{"formula": "FeV3", "sg": "Fm-3m", "xc": "DFT-r2SCAN", "unit cell volume (16 atoms) [Å³]": 201.3}
{"formula": "GaInCu2Se4", "sg": "I-42m", "xc": "DFT-HSE06", "unit cell volume [Å³]": 375.0, "number of formula units Z": 2}
{"formula": "CaBa3H4N4", "sg": "I4mm", "xc": "DFT-PBEsol", "unit cell volume [Å³]": 373.8, "number of atoms in the cell": 24, "volume per atom [Å³]": 15.58}
{"formula": "Ti3In", "sg": "I4/mmm", "xc": "DFT (LDA)", "unit cell volume (8 atoms) [Å³]": 135.0}
{"formula": "CaBe2Ge2", "sg": "P4/nmm", "xc": "DFT-PBE", "unit cell volume [Å³]": 161.5, "number of formula units Z": 2, "volume per atom [Å³]": 16.15}
{"formula": "SnSiGe2", "sg": "Cm", "xc": "DFT-PBEsol", "unit cell volume [Å³]": 593.3, "number of formula units Z": 6}
{"formula": "Zr8CN2", "sg": "C2/m", "xc": "DFT-r2SCAN", "unit cell volume (22 atoms) [Å³]": 395.9}
{"formula": "Cd5S4Se", "sg": "I-4m2", "xc": "PET-MAD-S 1.6 (machine-learned potential)", "unit cell volume [Å³]": 520.4, "number of atoms in the cell": 20}